First-principles data

We ran r2SCAN on Sc6Ni5Al (space group Cmmm, no. 65) and found that its states at the Fermi level per eV per atom of its element (Sc 3d) is 0.59, its states at the Fermi level per eV per atom of its element (Ni 3d) is 0.50 and its states at the Fermi level per eV per atom of its element (Al 3p) is 0.58. We ran r2SCAN on YMg3Ir (space group P21/m, no. 11) and found that its states at the Fermi level per eV per atom of its element (Y 4d) is 0.85 and its states at the Fermi level per eV per atom of its element (Ir 5d) is 0.37. When La4Co2Sn5 (space group C2/m, no. 12) is calculated with r2SCAN, the states at the Fermi level per eV per atom of its element (La 5d) is 0.40, the states at the Fermi level per eV per atom of its element (La 4f) is 0.051, the states at the Fermi level per eV per atom of its element (Co 3d) is 0.47, the states at the Fermi level per eV per atom of its element (Sn 5s) is 0.013 and the states at the Fermi level per eV per atom of its element (Sn 5p) is 0.14. We ran r2SCAN on Ta5Co (space group C2/m) and found that its states at the Fermi level per eV per atom of its element (Ta 5d) is 0.61 and its states at the Fermi level per eV per atom of its element (Co 3d) is 0.25. When PtSnP (space group P21/c, no. 14) is calculated with r2SCAN, the states at the Fermi level per eV per atom of its element (Pt 5d) is 0.022, the states at the Fermi level per eV per atom of its element (Sn 5s) is 0.003, the states at the Fermi level per eV per atom of its element (Sn 5p) is 0.015 and the states at the Fermi level per eV per atom of its element (P 3p) is 0.030. We ran r²SCAN+rVV10 on Cs3Sb2 (space group C2/c, no. 15) and found that its states at the Fermi level per eV per atom of its element (Sb 5s) is 0.002 and its states at the Fermi level per eV per atom of its element (Sb 5p) is 1.32. We ran r2SCAN on BaCaAu2Al2 (space group P-3m1) and found that its states at the Fermi level per eV per atom of its element (Ba 5d) is 0.59, its states at the Fermi level per eV per atom of its element (Ca 3d) is 0.49, its states at the Fermi level per eV per atom of its element (Au 5d) is 0.096 and its states at the Fermi level per eV per atom of its element (Al 3p) is 1.12. When NiGe4 (space group I4/mmm, no. 139) is calculated with r2SCAN, the states at the Fermi level per eV per atom of its element (Ni 3d) is 0.44, the states at the Fermi level per eV per atom of its element (Ge 4s) is 0.083 and the states at the Fermi level per eV per atom of its element (Ge 4p) is 0.27.